DFT results

Compound	Symmetry	Method	Result
AuGeAs	C2, monoclinic	HSE06 + spin-orbit coupling	undoped σ/τ along the least conducting axis at 300 K 8.1e-05 ×10¹⁸ per Ω m s; undoped σ/τ along the least conducting axis at 600 K 0.025 ×10¹⁸ per Ω m s; undoped σ/τ along the least conducting axis at 900 K 0.27 ×10¹⁸ per Ω m s
Ag3Ge5P6	I-43m	r²SCAN	E_hull 0.0 meV atom⁻¹; cohesive energy per atom 3.50 eV per atom; calculated density 5.21 g/cm3